First-principles data

tetragonal Pd5SbAs [P4/mmm]; r²SCAN; electrons per atom (filled shells, Pd 4d): 9.3; band centre from the Fermi level (filled shells, Pd 4d): -3.28 eV; electrons per atom (filled shells, Sb 5s): 1.6; band centre from the Fermi level (filled shells, Sb 5s): -10.15 eV; electrons per atom (filled shells, Sb 5p): 3.3; band centre from the Fermi level (filled shells, Sb 5p): -4.56 eV
rhombohedral CaLa2Pt [R3m]; r²SCAN; electrons per atom (filled shells, La 5d): 2.2; band centre from the Fermi level (filled shells, La 5d): -1.92 eV; electrons per atom (filled shells, La 4f): 0.2; band centre from the Fermi level (filled shells, La 4f): -2.42 eV; electrons per atom (filled shells, Pt 5d): 8.8; band centre from the Fermi level (filled shells, Pt 5d): -4.01 eV